formula	space group	method	result
VAs	Cmcm	r²SCAN	cell volume V 131.0 Å³; number of formula units Z 4
orthorhombic LaBa$_2$NbO$_6$	#38	PBE	volume of the unit cell (Z = 2) 368.6 Å³
orthorhombic CuZnAlAs$_2$	#47	r²SCAN	cell volume 97.61 Å³; number of formula units Z 1; volume per atom 19.52 Å³
zinc-blende AlAs	F-43m	r²SCAN	volume of the unit cell 183.0 Å³; number of formula units Z 4
orthorhombic CsMnFeTe$_3$	#20	r2SCAN+rVV10	cell volume V 818.9 Å³; number of formula units Z 4
cubic Yb$_4$S$_3$O	#221	revTPSS	unit-cell volume (8 atoms) 161.8 Å³
tetragonal Ag$_3$Zn$_4$Ga	#123	r²SCAN	unit cell volume (Z = 1) 125.4 Å³
BaLaAu4	P6/mmm	PBEsol	cell volume V (6 atoms) 152.9 Å³; volume per atom 25.48 Å³
trigonal Ra$_2$SnBr$_3$Cl$_3$	#157	HSEsol	unit cell volume 277.5 Å³; number of formula units Z 1
monoclinic Li$_2$LaAlTe$_4$	#10	PBEsol	cell volume 216.9 Å³; number of formula units Z 1
W4Nb3Mo	Cm	PET-MAD-S 1.6 (machine-learned potential)	conventional cell volume (Z = 2) 266.6 Å³
cubic SrCaCdGa	#216	HSEsol	unit cell volume 446.1 Å³; number of atoms in the cell 16; volume per atom 27.88 Å³
triclinic RaOs$_2$O$_6$	#2	r²SCAN	unit cell volume 233.3 Å³; number of formula units Z 2; volume per atom 12.96 Å³
tetragonal RbAlGe$_3$O$_8$	#84	r2SCAN+rVV10	unit cell volume 546.5 Å³; number of formula units Z 4; volume per atom 10.51 Å³
orthorhombic ScNi$_4$Pb	#65	BEEF-vdW	conventional cell volume (Z = 2) 186.4 Å³
tetragonal ScAu$_2$	#139	RPBE	unit-cell volume 115.6 Å³; number of atoms in the cell 6; volume per atom 19.26 Å³
monoclinic Sc$_2$InYN$_4$	#12	PET-OMat-S (machine-learned potential)	conventional cell volume 203.3 Å³; number of formula units Z 2
tetragonal LaRh$_2$Si$_2$	#139	r²SCAN	unit-cell volume 176.4 Å³; number of atoms in the cell 10; volume per atom 17.64 Å³
CoF2	P42/mnm	r2SCAN-L	unit cell volume (Z = 2) 70.20 Å³
cubic MgCu$_4$In	#216	PBE	conventional cell volume 355.2 Å³; number of formula units Z 4
monoclinic SrSnO$_2$	#14	r²SCAN	unit cell volume (Z = 4) 297.4 Å³
monoclinic CuAuTe$_2$Se$_2$	#11	r2SCAN+rVV10	cell volume V (12 atoms) 296.0 Å³
hexagonal LaCo$_4$Ni	#187	r²SCAN	unit-cell volume (Z = 1) 87.06 Å³
tetragonal FePt$_4$	#87	EAM (force field)	cell volume V 141.1 Å³; number of atoms in the cell 10